Formula	Symmetry	Theory	Remark	Total magnetic moment per formula unit [μB]
Ba2CuF6	Cmce	PBE0	the magnetic order is undecided	1.00
Sr2LaRuO6	R-3	PBEsol	not the ground state	3.0
CsMgZnBiSe	C2221	r²SCAN	-	0.00
Ac2AuO2	I4/mmm	r²SCAN	-	0.00
Tl5Nb2S4Br9	Immm	r²SCAN+rVV10	-	0.00
TaMo2Ga2B4	Pmma	r²SCAN	-	0.00
Ni2Te	R-3m	LDA	-	0.00
Co2Al2SiGe	Imma	PBEsol+SOC	another spin order may be lower	0.83